Calculations on Mg-doped CuGaO$_2$ (10^15 cm⁻³) grown at 670 °C with an anion share of 0.4 and a Cu share of 1 with our DFT code (r²SCAN) yield a log10 hole carrier concentration (cm-3) of 18.81, a log₁₀ of the solute saturation concentration in cm⁻³ of 21.48 and a solute supersaturation Δμ of -1.56 eV.

Calculations on SiC (polytype 4H, dopant Al, dopant concentration 10^18.6/cm³, growth temp. 1600 °C, anion share 1) with VASP (PBEsol) yield a log10 hole carrier concentration (cm-3) of 17.91, a log₁₀ of the concentration of compensating charges in cm⁻³ of 12.53 and a solute supersaturation Δμ of -0.973 eV.

Calculations on beryllium-doped GaAs with a dopant concentration of 10^18.36 cm⁻³, grown at 500 °C and anion share 0.57 with our DFT code (r²SCAN) yield a log10 hole carrier concentration (cm-3) of 18.36, an acceptor level E$_A$ of 0.0202 eV and a solute supersaturation Δμ of -0.696 eV.

Calculations on GaAs–GaP mixed crystal with 50% GaP and Be impurities at a density of 10^19 cm⁻³ (growth conditions: 1000 °C, anion share 0.35) with VASP (PBEsol) yield a log10 hole carrier concentration (cm-3) of 19.00, a log₁₀ of the solute saturation concentration in cm⁻³ of 20.66 and a solute supersaturation Δμ of -0.777 eV.

Calculations on Mg-doped CuGaSe$_2$ (10^19 cm⁻³) grown at 850 °C with an anion share of 1 and a Cu share of 1 with VASP (PBEsol with hybrid band edges) yield a log10 hole carrier concentration (cm-3) of 18.37 and a log₁₀ of the concentration of compensating charges in cm⁻³ of 20.37.

With VASP (PBEsol), we obtain for SnS doped to 10^19.9 cm⁻³ with sodium, grown at 700 °C in 10^−2.5 bar of hydrogen with the anion chemical potential a fraction 1 of the way from the anion-poor to the anion-rich limit, and subsequently annealed at 275 °C (remark: hydrogen from H2 or its compound with the anion, whichever gives it the lower chemical potential) a log10 hole carrier concentration (cm-3) of 20.23, an acceptor level E$_A$ of 0.00140 eV, a log₁₀ of the concentration of compensating charges in cm⁻³ of 14.84 and a solute supersaturation Δμ of -0.337 eV.

Calculations on zinc-doped GaP with a dopant concentration of 10^17 cm⁻³, grown at 1000 °C and anion share 0.75 with VASP (PBEsol) yield a log10 hole carrier concentration (cm-3) of 16.97, a log₁₀ of the concentration of compensating charges in cm⁻³ of 15.02, a log₁₀ of the solute saturation concentration in cm⁻³ of 20.28 and a solute supersaturation Δμ of -1.28 eV.

With VASP (PBEsol), we obtain for phosphorus-doped ZnTe with a dopant concentration of 10^19 cm⁻³, grown at 700 °C and anion share 0.1 a log10 hole carrier concentration (cm-3) of 19.00, a log₁₀ of the concentration of compensating charges in cm⁻³ of 13.02, a log₁₀ of the solute saturation concentration in cm⁻³ of 20.05 and a solute supersaturation Δμ of -0.437 eV.

Calculations on phosphorus-doped WS$_2$ with a dopant concentration of 10^17 cm⁻³, grown at 900 °C and anion share 0 with our DFT code (r²SCAN) yield a log10 hole carrier concentration (cm-3) of 16.78, an acceptor level E$_A$ of 0.113 eV and a solute supersaturation Δμ of -0.417 eV.

With our DFT code (r²SCAN), we obtain for niobium-doped WSe$_2$ with a dopant concentration of 10^18.5 cm⁻³, grown at 1100 °C with anion share 0.7 and a hydrogen partial pressure of 10^−2.5 bar a log10 hole carrier concentration (cm-3) of 18.17, an acceptor level E$_A$ of 0.0823 eV, a log₁₀ of the concentration of compensating charges in cm⁻³ of 13.91 and a solute supersaturation Δμ of -1.26 eV.

With HSE (33% exact exchange) defect energies in mass action, we obtain for SnO, doped with 10^19.7 cm⁻³ Na, grown at 270 °C with anion share 1 a log10 hole carrier concentration (cm-3) of 19.61 and a log₁₀ of the concentration of compensating charges in cm⁻³ of 13.99.

With our DFT code (r²SCAN), we obtain for Ge with 15% Si, doped with 10^19.85 cm⁻³ Ga, grown at 900 °C a log10 hole carrier concentration (cm-3) of 19.85, an acceptor level E$_A$ of 0.0132 eV and a solute supersaturation Δμ of -0.665 eV.

Calculations on GaSb–GaAs mixed crystal with 43% GaAs and Be impurities at a density of 10^19.89 cm⁻³ (growth conditions: 700 °C, anion share 0.55) with our DFT code (r²SCAN) yield a log10 hole carrier concentration (cm-3) of 19.89, a log₁₀ of the concentration of compensating charges in cm⁻³ of 13.34, a log₁₀ of the solute saturation concentration in cm⁻³ of 20.50 and a solute supersaturation Δμ of -0.335 eV.

Calculations on silicon containing 10^19.1 boron atoms per cm³, grown in a 10^−2.5 bar hydrogen atmosphere at 1000 °C and then heat-treated at 400 °C with VASP (PBEsol with hybrid band edges) yield a log10 hole carrier concentration (cm-3) of 19.10, a log₁₀ of the solute saturation concentration in cm⁻³ of 19.59 and a solute supersaturation Δμ of -0.217 eV.

With VASP (PBEsol with hybrid band edges), we obtain for ZnTe doped to 10^19.43 cm⁻³ with antimony, grown at 1000 °C in 10^0 bar of hydrogen with the anion chemical potential a fraction 0.25 of the way from the anion-poor to the anion-rich limit, and subsequently annealed at 700 °C a log10 hole carrier concentration (cm-3) of 18.58, a log₁₀ of the concentration of compensating charges in cm⁻³ of 17.94 and a solute supersaturation Δμ of 0.243 eV.

With VASP (PBEsol with hybrid band edges), we obtain for SiC (polytype 4H, dopant Al, dopant concentration 10^17/cm³, growth temp. 1550 °C, anion share 0.8) a log10 hole carrier concentration (cm-3) of 15.26, a log₁₀ of the solute saturation concentration in cm⁻³ of 19.31 and a solute supersaturation Δμ of -1.45 eV.